tetragonal Mn7Co in I4/mmm, #139 by SevenNet-0 (machine-learned potential) => conventional cell volume (16 atoms) 172.7 Å³
orthorhombic In2NCl in Pmn2_1, #31 by DFT-LDA => cell volume V 178.5 Å³, number of atoms in the cell 8
tetragonal Zr2Ni2Ag in P4/mbm, #127 by EAM (force field) => volume of the unit cell (Z = 2) 166.1 Å³
tetragonal CuCd2GaTe4 in I-42m, #121 by r²SCAN+rVV10 => unit cell volume 489.4 Å³, number of atoms in the cell 16
SrCuAsF7 in P-1 by r²SCAN+rVV10 => volume of the unit cell 280.0 Å³, number of formula units Z 2
monoclinic SnNb2O6 in C2/c, #15 by rVV10 => unit-cell volume (36 atoms) 483.8 Å³
C9H12CuN4O4 in P-1 by r²SCAN+rVV10 => cell volume 549.6 Å³, number of atoms in the cell 60
trigonal Ni2In3 in P-3m1, #164 by DFT (PBEsol) => conventional cell volume 86.67 Å³, number of formula units Z 1, volume per atom 17.33 Å³
BaSrZr2O6 in Cmmm by SevenNet-0+D3(BJ) (machine-learned potential) => cell volume 294.2 Å³, number of formula units Z 2
trigonal In3NAs2 in P3m1, #156 by DFT (r2SCAN) => unit cell volume (6 atoms) 143.2 Å³
tetragonal Ce2SbTe in P4/mmm, #123 by r²SCAN+rVV10 => volume of the conventional unit cell 133.0 Å³, number of atoms in the cell 4
NiCu3Al3 in Cm by PET-OMat-S (machine-learned potential) => unit-cell volume 178.0 Å³, number of atoms in the cell 14